At the G₀W₀@r2SCAN, with spin-orbit coupling where it matters, at 300 K level, Cs2Pd3PtSe6 (space group R-3m) (start: r²SCAN, carriers: electrons) shows an electron DOS effective mass (G0W0) of 2.21 mₑ.

According to r2SCAN meta-GGA, Sr2UO5 (space group P21/c) has a splitting of the top two valence bands of 0.00 eV.

According to r2SCAN meta-GGA, the (010) surface of α-FeP4 (space group P21/c) (ending in half a plane of Fe over 2 P, 2 P and Fe, from the bulk band edges) has a VBM depth below vacuum of 5.4 eV.

According to AM05, YAsTe (space group P4/nmm) (on the lattice of ScAsTe) has a N(E) within ~0.2 eV of EF of 0.320 states/eV per atom.

According to r2SCAN+rVV10, CaCrO₄(110) [I4₁/amd] with a NiSi(011) [Pnma] overlayer has a minimum interfacial distance of 1.63 Å and an interface dipole of -0.477 eV.

According to r2SCAN meta-GGA, orthorhombic NiCu (space group Pmmn) (remark: metallic, and in good metals electrons carry most of the heat) has a Pugh's ductility index (B/G) of 2.78, a compressional wave velocity of 5.51 km/s, a shear-wave speed cs of 2.72 km/s, a vm of 3.05 km/s, a Debye temperature (ΘD) of 410 K and a minimum lattice thermal conductivity κ_min of 1.2 W m⁻¹ K⁻¹.

At the r2SCAN meta-GGA level, SrLaAl (space group P63/mmc) shows a ρ of 4.18 g/cm^3, an E_compound − E_competing phases of 211 meV/atom, a cohesive energy Ec of 3.21 eV per atom and a DOS at the Fermi level of 0.82 per eV per atom.

According to r2SCAN meta-GGA, the (100) facet of monoclinic niobium dioxide (NbO₂) (space group P2₁/c) (O termination above Nb) has a directionally averaged tensile surface stress of 0.5 N/m.

At the r2SCAN meta-GGA level, hexagonal CaAg₂Sn₃ (space group P6/mmm) (at the lattice parameters of BaAg₂Sn₃) (remark: without LO-TO splitting) shows a highest Γ-point phonon frequency of 148 cm⁻¹.

According to r2SCAN meta-GGA, orthorhombic zirconium(IV) nitride (remark: without LO-TO splitting) has a highest Γ-point phonon frequency of 780 cm⁻¹.

According to HSE06 hybrid DFT, monoclinic MnReAu₂Ga₄ (space group C2/m) has a total magnetic moment per atom of 0.5 μB per atom.

At the r2SCAN meta-GGA level, NaBiP4O12 (space group P21/c) shows an electron effective mass of 1.10 mₑ.